Calculated properties

| Crystal | Symmetry | System | Method | Remark | Result |
|---|---|---|---|---|---|
| Ag2FeInO4 | P-3m1 | - | r2SCAN+U | - | bulk modulus 136 GPa |
| KNiAl2(PO4)3·2H2O | C2/c | at 300 K | r2SCAN+U | - | lattice thermal conductivity along [001] 2.4 W/(m K) |
| L12 SnPt3 | - | -2% biaxial strain in the (001) plane | rev-vdW-DF2 | without LO-TO splitting | ω_max(Γ) 179 1/cm |
| ZnxCd1−xS (x = 0.625)/ZnSe, strained to Zn0.625Cd0.375S (110) | - | - | HSE06 with spin–orbit coupling | - | conduction band discontinuity ΔEc (positive if higher in ZnSe) 0.323 eV; valence band discontinuity ΔEv (positive if higher in Zn0.625Cd0.375S) -0.724 eV; theoretical Eg(Zn0.625Cd0.375S) 2.735 eV; theoretical Eg(ZnSe) 2.334 eV |
| Fe2OCl4 | Pnnm | - | r2SCAN+U+rVV10 | - | volumetric mass density 2.81 g/cm3 |
| Hf2Ti2BiSb | I4mm | - | PBEsol | - | theoretical band-gap energy 0.0 eV |
| costibite CoSbS | Pmn21 | - | r2SCAN | - | electronic density of states N(EF) with SO coupling 0.04 per eV per atom |
| CuCd | P-6m2 | on the lattice of AuCu | r2SCAN | - | mean density of states in a window of roughly ±0.2 eV centred on EF 0.286 states/eV per atom; average Fermi velocity 12.25 10⁵ m/s |